CuNiMnO4 (space group Imma) by r²SCAN+U => E_hull 50 meV atom⁻¹, ρ 5.63 g/cm^3
AcKSe4 (space group P4/nbm) by r²SCAN+rVV10 => E_hull 25 meV atom⁻¹, cohesion energy 4.01 eV atom⁻¹, ρ 5.39 g/cm^3, formation energy E_f calculated with spin–orbit coupling (SOC) -1.413 eV atom⁻¹
PdCd2Cl8 (space group C2/m) by r²SCAN+rVV10 => E_hull 93 meV atom⁻¹, cohesion energy 2.57 eV atom⁻¹, ρ 3.67 g/cm^3
Sn3Ca2O8 (space group P6_3mc) by r2SCAN => E_hull 81 meV atom⁻¹, cohesion energy 5.09 eV atom⁻¹, ρ 5.08 g/cm^3, formation energy E_f calculated with spin–orbit coupling (SOC) -2.268 eV atom⁻¹